Computed values

r2SCAN gives IrLi₂Sb (No. 216) a cell volume of 240.8 Å³, a number of atoms in the cell of 16 and a volume per atom of 15.05 Å³.
r2SCAN gives Be2SnGeP4 (I-4) a conventional cell volume (16 atoms) of 298.9 Å³.
rigid-ion Morse (force field) gives Zn₂MgO₃ (No. 8) a unit cell volume of 282.6 Å³, a number of formula units Z of 4 and a volume per atom of 11.77 Å³.
MACE-MPA-0 (machine-learned potential) gives Pt₅Rh₆Ta (No. 65) a conventional cell volume (Z = 2) of 360.0 Å³.
SevenNet-0 (machine-learned potential) gives δ-Ga₃Ni₅ a unit cell volume (Z = 2) of 190.8 Å³.
EAM (force field) predicts that nickel monoaluminide (NiAl) (No. 166) has a unit-cell volume (hexagonal axes, Z = 3) of 79.95 Å³.
SevenNet-0 (machine-learned potential) gives Pb2HfZrO6 (I4mm) a volume of the unit cell (20 atoms) of 297.6 Å³.
PBEsol predicts that AlFe₂NbC₂ (No. 194) has a conventional cell volume (Z = 2) of 128.4 Å³.
r²SCAN+rVV10 predicts that TeSe2O6 (R3) has a volume of the conventional unit cell (hexagonal axes, 27 atoms) of 415.0 Å³.
SCAN+rVV10 predicts that Al₂GaInN₄ (No. 160) has a unit cell volume (hexagonal axes) of 283.8 Å³ and a number of formula units Z of 3.
r2SCAN gives Ba₂CuO₅B (No. 121) a unit cell volume of 496.1 Å³ and a number of formula units Z of 4.
PET-OMat-S (machine-learned potential) gives Sc8Si4TeSe3 (R-3m) a conventional cell volume (hexagonal axes) of 1023 Å³ and a number of atoms in the cell of 48.